Compound, Symmetry, System, Functional, Remark, Result
Bi2Ba5O2, C2/m, conduction-band electrons, HSE06 + spin-orbit coupling, -, max. power factor/τ (T = 300 K) 6.3 ×10¹⁰ W/(m K² s); max. power factor/τ (T = 600 K) 19 ×10¹⁰ W/(m K² s); max. power factor/τ (T = 900 K) 32 ×10¹⁰ W/(m K² s)
SnCdAg2Te2Se2, Fmm2, holes, r²SCAN + spin-orbit coupling, "The undoped crystal's own electrons and holes change the coefficient by 10 μV/K or more up to 10¹⁹ per cm³ at 300 K, up to 10²⁰ at 600 K and up to 10²⁰ at 900 K, and the second set's often at heavier doping and lower temperature too. Those values, of which some even have their sign reversed, hang on the gap, and on giving electrons and holes the same relaxation time. r2SCAN usually makes a gap too narrow. HSE06 gives these bands a gap of 0.35 eV", (S²σ/τ)_max at T = 300 K subject to abs(S) ≥ 100 μV/K 9.2 ×10¹⁰ W/(m K² s)
Ag2GeS3, Imm2, holes, r²SCAN + spin-orbit coupling, "The undoped crystal's own electrons and holes change the coefficient by 10 μV/K or more up to 10¹⁹ per cm³ at 300 K, up to 10²⁰ at 600 K and up to 10²⁰ at 900 K, and the second set's often at heavier doping and lower temperature too. Those values, of which some even have their sign reversed, hang on the gap, and on giving electrons and holes the same relaxation time. r2SCAN usually makes a gap too narrow. HSE06 gives these bands a gap of 0.80 eV", max. power factor/τ (T = 300 K) 9.1 ×10¹⁰ W/(m K² s); max. power factor/τ (T = 600 K) 19 ×10¹⁰ W/(m K² s); max. power factor/τ (T = 900 K) 23 ×10¹⁰ W/(m K² s)
Bi2PrLi3, P-3m1, holes, HSE06 hybrid DFT, -, max. power factor/τ (T = 300 K) 4.4 ×10¹⁰ W/(m K² s); max. power factor/τ (T = 600 K) 16 ×10¹⁰ W/(m K² s); max. power factor/τ (T = 900 K) 33 ×10¹⁰ W/(m K² s)
Ge2TeS2, Cc, conduction-band electrons, HSE06 + spin-orbit coupling, -, max. power factor/τ (T = 300 K) 12 ×10¹⁰ W/(m K² s); max. power factor/τ (T = 600 K) 28 ×10¹⁰ W/(m K² s); max. power factor/τ (T = 900 K) 38 ×10¹⁰ W/(m K² s)
Ba4Bi2O, P21/m, electrons, r²SCAN + spin-orbit coupling, "The undoped crystal's own electrons and holes change the coefficient by 10 μV/K or more up to 10¹⁹ per cm³ at 900 K, and the second set's often at heavier doping and lower temperature too. Those values hang on the gap, and on giving electrons and holes the same relaxation time. r2SCAN usually makes a gap too narrow. HSE06 gives these bands a gap of 0.61 eV", max. power factor/τ (T = 300 K) 4.7 ×10¹⁰ W/(m K² s); max. power factor/τ (T = 600 K) 11 ×10¹⁰ W/(m K² s); max. power factor/τ (T = 900 K) 16 ×10¹⁰ W/(m K² s)
VSmO4, I4_1/amd, conduction-band electrons, HSE06 hybrid DFT, -, max. power factor/τ (T = 300 K) 4.3 ×10¹⁰ W/(m K² s); max. power factor/τ (T = 600 K) 11 ×10¹⁰ W/(m K² s); max. power factor/τ (T = 900 K) 20 ×10¹⁰ W/(m K² s)
double perovskite InNaCs2F6, -, conduction-band electrons, HSE06 + spin-orbit coupling, -, max. power factor/τ (T = 300 K) 3.0 ×10¹⁰ W/(m K² s); max. power factor/τ (T = 600 K) 8.3 ×10¹⁰ W/(m K² s); max. power factor/τ (T = 900 K) 15 ×10¹⁰ W/(m K² s)